Computed values

compound	space group	case	functional	calculated band gap in the photodiode [eV]
Ag₂HgGeSeS₃	Pc, #7	wavelength: 940, thickness: 600, diameter: 5, bias: 1.2, gap: HSE06, bands: hse06	HSE06, with r2SCAN's spin-orbit correction	1.41